DFT results

According to r2SCAN+rVV10 with HSE06 band edges, a Rb-on-Ac antisite defect in BiAc2Rb3S6 (space group No. 12) (remark: further charges may be stable) has a no. of unpaired electrons for defect charge 0 of 0.00, a no. of unpaired electrons for defect charge -1 of 1 and a no. of unpaired electrons for defect charge -2 of 0.00.

At the r²SCAN level, W (tungsten) (space group No. 229) (for T = 300 K) shows a median mean free path of heat carriers of 190 nm, a median vg of heat-carrying phonons of 2.3 km s⁻¹ and a median relaxation time τ of the heat carriers of 58 ps.